Calculated properties

According to r2SCAN, VMn2Co3 in No. 65 has a maximum ρλ over the transport axes of 27.1 ×10⁻¹⁶ Ω m² and a spin polarization of the current of 64 %.